tetragonal silver mercury tin sulfide (Ag2HgSnS4) [No. 112] by r2SCAN+rVV10 → density 5.66 g/cm³, energy above competing phases 17 meV/atom, cohesive energy 3.15 eV/atom [experimental value: Ag2HgSnS4 (orthorhombic): density = 5.774 g/cm³ (calculated from lattice parameters, X-ray)]
hexagonal potassium copper sulfide (KCuS) [No. 194] by r2SCAN+rVV10 → density 3.54 g/cm³, energy above competing phases 14 meV/atom, cohesive energy 3.55 eV/atom
orthorhombic CsVTeO6 [No. 74] by r2SCAN+U → density 5.36 g/cm³
monoclinic H2B2P2O7 [No. 5] by r2SCAN → density 2.26 g/cm³, energy above competing phases 39 meV/atom, cohesive energy 5.35 eV/atom
rhombohedral niobium cobalt gallium antimonide (Nb2Co2GaSb) [No. 160] by r2SCAN → density 8.39 g/cm³, cohesive energy 5.02 eV/atom
MoSi2-type Ti2Pd [No. 139] by r2SCAN → density 7.03 g/cm³, energy above competing phases -31 meV/atom, cohesive energy 4.94 eV/atom, states at Fermi level 0.58 per eV per atom
orthorhombic lithium hexaboride [No. 65] by r2SCAN → density 2.30 g/cm³, energy above competing phases -15 meV/atom, cohesive energy 5.71 eV/atom
CaCrSb [P4/nmm] by r2SCAN+rVV10 → density 4.84 g/cm³, energy above competing phases 39 meV/atom, cohesive energy 3.61 eV/atom